Formula  Symmetry  System  Functional  Remark  Result
chalcopyrite BeSiAs2  -  native As interstitial (As_i)  r2SCAN with HSE06 band edges  further charges may be stable  ZPL energy for hole capture by the -1 charge state 0.89 eV; reorganisation energy λ for hole capture by a centre of charge -1 0.16 eV; mean phonon energy ħω for hole capture at q = -1 40 meV; Huang–Rhys factor (lower bound) for hole capture in the -1 charge state 4.1; classical activation energy for non-radiative capture of a hole by the defect with charge -1 0.79 eV; peak photon energy emitted if hole capture by the -1 charge state is radiative 0.72 eV
Hf2(CN2)N2  P-3m1  native Hf interstitial (Hf_i)  r2SCAN with HSE06 band edges  -  zero-phonon line for electron capture in charge state +1 1.82 eV; relaxation energy for electron capture in charge state +1 1.01 eV; average phonon energy ⟨ħω⟩ for electron trapping at a defect of charge +1 44 meV; Huang–Rhys factor S (lower bound, electron capture, q = +1) 23.0; classical activation energy for non-radiative electron capture by a centre of charge +1 0.16 eV; emission maximum assuming radiative electron capture by a center of charge +1 0.80 eV
cubic BaZrO3  Pm-3m  Zr vacancy defect (VZr)  r2SCAN with HSE06 band edges  -  zero-phonon line for electron capture in charge state 0 3.01 eV; relaxation energy for electron capture in charge state 0 3.14 eV
Ga3AlN4  Cm  N vacancy, site 2a at 0.44 0 0.77  r2SCAN with HSE06 band edges  -  ZPL energy for hole capture by the 0 charge state 3.12 eV; reorganisation energy λ for hole capture by a centre of charge 0 0.67 eV; mean phonon energy ħω for hole capture at q = 0 51 meV; Huang–Rhys factor (lower bound) for hole capture in the 0 charge state 13.2; classical activation energy for non-radiative capture of a hole by the defect with charge 0 2.21 eV; peak photon energy emitted if hole capture by the 0 charge state is radiative 2.44 eV